Computed values

| formula | space group | functional | calculated min. direct gap [eV] | ρ [g/cm^3] | formation energy with respect to competing phases [meV atom⁻¹] |
|---|---|---|---|---|---|
| CaZrN₂ | R-3m | HSE06 | 2.13 | 5.02 | -152 |